Compound; Space group; Functional; Remark; Result
orthorhombic WMoGe2Si2; Amm2, no. 38; PET-MAD-S 1.6 (machine-learned potential); -; "cell volume 169.7 Å³; number of atoms in the cell 12"
monoclinic MgZn3O4; Cc, no. 9; rigid-ion Morse (force field); -; "cell volume 375.6 Å³; number of formula units Z 4; volume per atom 11.74 Å³"
MoAg; Amm2; PBEsol; -; "cell volume 258.0 Å³; number of atoms in the cell 16; volume per atom 16.12 Å³"
tetragonal Cs2FeIF6; P4/m, no. 83; r²SCAN+U; -; cell volume (10 atoms) 215.8 Å³
YZrAsS5; P21; r²SCAN+rVV10; -; cell volume (Z = 8) 1299 Å³
CaAg2GaS4; I-42m; MACE-MPA-0 (machine-learned potential); -; "cell volume 340.6 Å³; number of atoms in the cell 16"
Sb3AlNAs3; Cm; HSE06; doubtful: it relaxed to a cell whose proportions differ from the given one's by over 8%; cell volume (16 atoms) 412.7 Å³
tetragonal Lu2HfIr3; P4/mmm, no. 123; r2SCAN; -; "cell volume 109.6 Å³; number of formula units Z 1; volume per atom 18.26 Å³"
MnCrAl2O4Cl4; Fmm2; rVV10; -; cell volume (48 atoms) 752.7 Å³
cubic NbPtSi; F-43m, no. 216; PBEsol; -; cell volume (Z = 4) 210.2 Å³
rhombohedral Sc2AsSe; R3m, no. 160; r2SCAN; -; "cell volume (hexagonal axes) 249.2 Å³; number of atoms in the cell 12"
tetragonal ZrTa2; I4/mmm, no. 139; LDA; -; "cell volume (6 atoms) 111.4 Å³; volume per atom 18.57 Å³"
hexagonal Tb3Ni13B2; P6/mmm, no. 191; PBE; -; "cell volume (Z = 1) 232.4 Å³; volume per atom 12.91 Å³"
cubic perovskite BaMoO3; Pm-3m; PBEsol; -; "cell volume 64.46 Å³; number of atoms in the cell 5; volume per atom 12.89 Å³"
Sn6Te2Se3; C2; PBEsol; -; "cell volume (Z = 2) 608.4 Å³; volume per atom 27.65 Å³"
monoclinic Sc3AsSe2; C2/m, no. 12; r2SCAN; -; "cell volume 491.8 Å³; number of atoms in the cell 24"
cubic GaP; -; SCAN; -; "cell volume 164.1 Å³; number of atoms in the cell 8"
monoclinic Ta2N3; C2/m, no. 12; r2SCAN; -; "cell volume 240.0 Å³; number of atoms in the cell 20"
tetragonal LaSn2O6; I-42m, no. 121; PBEsol; -; "cell volume (Z = 2) 256.8 Å³; volume per atom 14.26 Å³"
trigonal CsTl2BrF2; P-3m1, no. 164; r²SCAN+rVV10; -; cell volume (Z = 1) 161.5 Å³
tetragonal ordered Al0.5Ga0.5As; P-4m2, no. 115; PBEsol; -; cell volume (12 atoms) 273.7 Å³
orthorhombic KNa(NO2)2; Fddd, no. 70; r2SCAN; -; "cell volume 986.2 Å³; number of formula units Z 8"
orthorhombic PtAgCuAl; Pmmm, no. 47; PET-OMat-S (machine-learned potential); -; cell volume (Z = 1) 58.99 Å³
monoclinic Na3LiFe4O8; C2/m, no. 12; PBE+U; -; "cell volume 341.1 Å³; number of atoms in the cell 32; volume per atom 10.66 Å³"